Calculated properties

Within r2SCAN, Fe3Al2Si4 [Cmcm, no. 63] is found to have a magnetic moment of 0.00 μB per formula unit. L21 Mn2VGa was studied in HSE06+D3, where its magnetic moment equals 5.1 μB per formula unit. Within PBE, NiCoAl [F-43m, no. 216] (remark: doubtful; another spin order may be lower) is found to have a magnetic moment of 1.32 μB per formula unit. kappa-Fe3AlC [Pm-3m, no. 221] was studied in LAK, where its magnetic moment equals 6.12 μB per formula unit.